Simulation summary

compound & space group & theory & mean-field transition temperature T$_{MF}$ without 4f moments [K] & Curie–Weiss temperature excluding 4f moments [K] & width of the magnon spectrum [meV] & maximum spin wave speed c$_{max}$ [km s⁻¹] \\
\hline
orthorhombic BaSm$_{2}$CoO$_{5}$ & Immm & r2SCAN & 305 & -299 & 55 & 32 \\